DFT results

Task: estimate the r²SCAN result for SrAuCd (Pnma).
Answer: plasma frequency 3.95 eV, rms Fermi velocity 5.53 ×10⁵ m/s, resistivity times mean free path 19.3 ×10⁻¹⁶ Ω m², lowest plasma frequency 3.55 eV, highest plasma frequency 4.38 eV and resistivity times mean free path along best axis 15.0 ×10⁻¹⁶ Ω m²

Task: estimate the r2SCAN+U result for Cu6AmO8Cl (Fm-3m).
Answer: plasma frequency 0.60 eV, rms Fermi velocity 1.21 ×10⁵ m/s, resistivity times mean free path 221 ×10⁻¹⁶ Ω m² and spin polarisation of current 100 %

Q: What does r²SCAN give for BaMgPdAu (R3m, No. 160)?
A: The plasma frequency is 3.98 eV, the rms Fermi velocity is 7.42 ×10⁵ m/s, the resistivity times mean free path is 24.2 ×10⁻¹⁶ Ω m², the lowest plasma frequency is 2.65 eV, the highest plasma frequency is 4.49 eV and the resistivity times mean free path along best axis is 20.0 ×10⁻¹⁶ Ω m².

Task: estimate the r²SCAN result for BaPt5Ge3 (Cmcm).
Answer: plasma frequency 3.01 eV, rms Fermi velocity 4.17 ×10⁵ m/s, resistivity times mean free path 24.1 ×10⁻¹⁶ Ω m², lowest plasma frequency 2.24 eV, highest plasma frequency 3.54 eV and resistivity times mean free path along best axis 18.6 ×10⁻¹⁶ Ω m²